Simulation summary

[r2SCAN meta-GGA] LaMg4Ag (space group P-62m, #189): interband ε2 (3 eV) = 7.9, interband ε2 (5 eV) = 3.5
[r2SCAN meta-GGA] FeIrZn (space group Imm2, #44): interband ε2 (0.5 eV) = 32, interband ε2 (0.75 eV) = 44, interband ε2 (1 eV) = 31, interband ε2 (1.25 eV) = 28, interband ε2 (1.5 eV) = 23, interband ε2 (2 eV) = 22
[r2SCAN meta-GGA] BaLa (space group P4/nmm, #129): interband ε2 (3 eV) = 5.3, interband ε2 (5 eV) = 1.9
[r2SCAN meta-GGA] Fe4CoRh3 (space group P4/mmm, #123): interband ε2 (0.5 eV) = 36, interband ε2 (0.75 eV) = 24, interband ε2 (1 eV) = 19, interband ε2 (1.25 eV) = 20, interband ε2 (1.5 eV) = 25, interband ε2 (2 eV) = 23
[r2SCAN meta-GGA] Y2NbPt9 (space group P4/mmm, #123): interband ε2 (0.5 eV) = 12, interband ε2 (0.75 eV) = 13, interband ε2 (1 eV) = 25, interband ε2 (1.25 eV) = 30, interband ε2 (1.5 eV) = 27, interband ε2 (2 eV) = 38
[r2SCAN meta-GGA] Ti2GaC MAX phase (space group P63/mmc, #194): interband ε2 (3 eV) = 14, interband ε2 (5 eV) = 11
[r2SCAN meta-GGA] Ag6Au2Al (space group C2/m, #12): interband ε2 (3 eV) = 4.2, interband ε2 (5 eV) = 3.8
[r2SCAN meta-GGA] Zr3P2 (space group Pnma, #62): interband ε2 (3 eV) = 13, interband ε2 (5 eV) = 9.7
[r2SCAN meta-GGA] GaNbS2 (space group P-6m2, #187): interband ε2 (0.5 eV) = 0.53, interband ε2 (0.75 eV) = 5.7, interband ε2 (1 eV) = 11, interband ε2 (1.25 eV) = 7.4, interband ε2 (1.5 eV) = 6.2, interband ε2 (2 eV) = 15
[r²SCAN+rVV10] YScSb (space group I4/mmm, #139): interband ε2 (0.5 eV) = 16, interband ε2 (0.75 eV) = 14, interband ε2 (1 eV) = 20, interband ε2 (1.25 eV) = 18, interband ε2 (1.5 eV) = 13, interband ε2 (2 eV) = 7.7
[r2SCAN meta-GGA] Ta4Rh5 (space group I4/mmm, #139): interband ε2 (0.5 eV) = 68, interband ε2 (0.75 eV) = 47, interband ε2 (1 eV) = 34, interband ε2 (1.25 eV) = 28, interband ε2 (1.5 eV) = 29, interband ε2 (2 eV) = 31
[r2SCAN meta-GGA] SrNiPt (space group P63/mmc): interband ε2 (3 eV) = 12, interband ε2 (5 eV) = 5.4
[r2SCAN meta-GGA] Pt3Au2In8 (space group Cmmm): interband ε2 (3 eV) = 11, interband ε2 (5 eV) = 5.2
[r2SCAN meta-GGA] YTaN2 (space group Pnma, #62): interband ε2 (3 eV) = 7.4, interband ε2 (5 eV) = 8.0
[r2SCAN meta-GGA] La2CuGaAl6 (space group P4mm, #99): interband ε2 (3 eV) = 21, interband ε2 (5 eV) = 8.0
[r2SCAN meta-GGA] Ti8CO4 (space group P-4m2, #115): interband ε2 (0.5 eV) = 88, interband ε2 (0.75 eV) = 59, interband ε2 (1 eV) = 46, interband ε2 (1.25 eV) = 34, interband ε2 (1.5 eV) = 28, interband ε2 (2 eV) = 21
[r2SCAN meta-GGA] Sr2MgAg2 (space group C2/c, #15): interband ε2 (3 eV) = 2.6, interband ε2 (5 eV) = 2.5
[r2SCAN meta-GGA] Ca4Au3Al (space group Pmm2): interband ε2 (3 eV) = 6.2, interband ε2 (5 eV) = 4.5
[r2SCAN meta-GGA] Sr3Zn2Sn4 (space group C2/m, #12): interband ε2 (0.5 eV) = 8.1, interband ε2 (0.75 eV) = 11, interband ε2 (1 eV) = 20, interband ε2 (1.25 eV) = 18, interband ε2 (1.5 eV) = 17, interband ε2 (2 eV) = 21
[r2SCAN meta-GGA] CaPtAl5 (space group P4/mmm, #123): interband ε2 (3 eV) = 13, interband ε2 (5 eV) = 8.2
[r2SCAN meta-GGA] Ta4CrMn (space group P4/mmm): interband ε2 (0.5 eV) = 44, interband ε2 (0.75 eV) = 28, interband ε2 (1 eV) = 27, interband ε2 (1.25 eV) = 27, interband ε2 (1.5 eV) = 28, interband ε2 (2 eV) = 31
[r2SCAN meta-GGA] ZrTi4Co5 (space group P4/mmm): interband ε2 (0.5 eV) = 44, interband ε2 (0.75 eV) = 27, interband ε2 (1 eV) = 13, interband ε2 (1.25 eV) = 11, interband ε2 (1.5 eV) = 15, interband ε2 (2 eV) = 20
[r2SCAN meta-GGA] β-Au7Ga2: interband ε2 (0.5 eV) = 121, interband ε2 (0.75 eV) = 51, interband ε2 (1 eV) = 38, interband ε2 (1.25 eV) = 33, interband ε2 (1.5 eV) = 27, interband ε2 (2 eV) = 17
[r²SCAN+rVV10] BaSn3As3 (space group R-3, #148): interband ε2 (3 eV) = 13, interband ε2 (5 eV) = 9.3
[r2SCAN meta-GGA] La2Ni4GaAl (space group P-3m1, #164): interband ε2 (3 eV) = 11, interband ε2 (5 eV) = 6.9
[r2SCAN meta-GGA] 6H-perovskite Ba3YbRu2O9: interband ε2 (0.5 eV) = 2.3, interband ε2 (0.75 eV) = 1.1, interband ε2 (1 eV) = 3.4, interband ε2 (1.25 eV) = 2.1, interband ε2 (1.5 eV) = 5.9, interband ε2 (2 eV) = 1.8
[r2SCAN meta-GGA] HfCu8Au3 (space group R3m, #160): interband ε2 (0.5 eV) = 148, interband ε2 (0.75 eV) = 93, interband ε2 (1 eV) = 49, interband ε2 (1.25 eV) = 34, interband ε2 (1.5 eV) = 20, interband ε2 (2 eV) = 19
[r2SCAN meta-GGA] Sm2Al3Ge4 (space group Cmce, #64): interband ε2 (0.5 eV) = 45, interband ε2 (0.75 eV) = 38, interband ε2 (1 eV) = 43, interband ε2 (1.25 eV) = 44, interband ε2 (1.5 eV) = 42, interband ε2 (2 eV) = 34
[r2SCAN meta-GGA] Sr3Ir2Ga9 (space group Immm): interband ε2 (0.5 eV) = 46, interband ε2 (0.75 eV) = 35, interband ε2 (1 eV) = 31, interband ε2 (1.25 eV) = 30, interband ε2 (1.5 eV) = 28, interband ε2 (2 eV) = 20
[r²SCAN+rVV10] La6SbAs5 (space group C2/m, #12): interband ε2 (3 eV) = 9.2, interband ε2 (5 eV) = 8.0
[r2SCAN meta-GGA] LaCuZnAl2 (space group Imm2, #44): interband ε2 (3 eV) = 13, interband ε2 (5 eV) = 8.6
[r2SCAN meta-GGA] Ca3Au4In (space group R-3m, #166): interband ε2 (3 eV) = 5.7, interband ε2 (5 eV) = 4.8